When Co2TlCs3Br8 (P-3m1, no. 164) is calculated with r2SCAN+U+rVV10, the energy above the hull (EAH) is 53 meV per atom, the mass density is 4.24 g/cm^3 and the E_form (SOC) is -1.283 eV per atom.
When Bi3SbSe3 (P2_1/m, no. 11) is calculated with r2SCAN+rVV10, the energy above the hull (EAH) is 80 meV per atom, the atomisation energy per atom is 2.89 eV per atom, the mass density is 7.31 g/cm^3 and the E_form (SOC) is -0.153 eV per atom.
When Sr2CaSnH2 (Cmcm) is calculated with r2SCAN+rVV10, the energy above the hull (EAH) is 18 meV per atom, the atomisation energy per atom is 3.11 eV per atom, the mass density is 3.71 g/cm^3 and the E_form (SOC) is -0.737 eV per atom.
When VPb3Br2Cl6 (C2/m, no. 12) is calculated with r2SCAN+U+rVV10, the energy above the hull (EAH) is 95 meV per atom, the mass density is 4.88 g/cm^3 and the E_form (SOC) is -1.204 eV per atom.